Computed values

Experiment gives unstrained Mg (hcp, P63/mmc) a highest zone-centre phonon of 7.23 THz (290 K, Γ3+ mode, from force-constant fit to measured phonon data). We ran PET-OMAD-S (machine-learned potential) on hcp Mg (+1.5% biaxial strain parallel to (10-10)) (remark: without LO-TO splitting) and found that its highest-frequency Γ mode without LO–TO splitting is 237 1/cm.
When the SnSi2 (110) surface (I4/mmm) (thickness t = 9.4 Å) is calculated with PBEsol (remark: doubtful: the k-mesh, or the interpolation on it, may be too coarse), the D(E) averaged from about 0.2 eV below to about 0.2 eV above E_F is 0.455 states/eV per atom.
We ran r2SCAN on CsKAu (C2/m) and found that its ρ_calc is 3.80 g/cm³ and its crystal binding energy relative to isolated atoms is 1.89 eV per atom.
We ran PET-OMAD on NaHgSb (F-43m) and found that its MLIP-predicted thermal pressure coefficient αK_T at room temperature is 2.80 MPa/K.
When ScGaN2 (P3m1) (+2% biaxial strain parallel to (0001)) is calculated with PBEsol, the longitudinal wave velocity of the polycrystalline aggregate is 6.802 km/s, the transverse elastic wave velocity in the polycrystal is 3.453 km/s and the θ_D from the mean sound velocity is 491.3 K.
When BAlP2 (R3m) is calculated with TPSS, the hole effective mass (harmonic mean over directions) is 0.357 m₀.
When GdRhZn (Pnma) is calculated with r2SCAN, the max. atomic moment is 7.06 μB, the spontaneous magnetization is 0.00 T, the magnitude of the spin polarization at the Fermi level is 0.0 % and the lowest energy among non-FM spin configurations, referenced to FM is -2 meV per magnetic atom.
When K2MnCl2F4 (I4/mmm) is calculated with r2SCAN, the max. atomic moment is 2.48 μB, the spontaneous magnetization is 0.18 T and the lowest energy among non-FM spin configurations, referenced to FM is 0.0 meV per magnetic atom.
When a neutral Pt vacancy in RuPtO4 (Cmmm) (24-atom cell) is calculated with PBEsol, the D(E) averaged from about 0.4 eV below to about 0.4 eV above E_F is 0.548 states/eV per atom.
When Cs2MgBr4 (P21/c) is calculated with HSEsol, the ΔE_f is -1.8 eV per atom.
We ran PBEsol on Hf2CuAl (P4/mmm) and found that its lowest ω_opt(Γ) (< 0 if imaginary) is 86.98 1/cm, its 300 K lattice-scattering resistivity in the basal plane is 27.10 μΩ cm, its 300 K lattice-scattering resistivity along c is 47.68 μΩ cm, its λ is 0.484 and its conduction-electron mean free path at room temperature is 5.166 nm.
We ran PBE on NaLa(CO3)2 (Pmc21) and found that its ΔE_f is -2.1 eV per atom.
When LaPdO2Cl (Pnma) is calculated with r2SCAN, the magnetization M is 0.0 Bohr magnetons per atom.
We ran r²SCAN's bands with HSE06's correction to the gap (with spin-orbit coupling) on AlSn2TaO6 (R3) (temperature: 300, carriers: holes, doping: 19) and found that its calculated band gap including spin-orbit coupling is 3.36 eV.
We ran r2SCAN on NbMo4SiB2 (I4/mcm) and found that its E_compound − E_competing phases is 27 meV/atom.
We ran PET-OMat-S+D3(BJ) (machine-learned potential) on a 2D slab of InGaSe2 (P3m1) (1-layer slab) and found that its cleavage energy E_cl is 0.3 J/m2.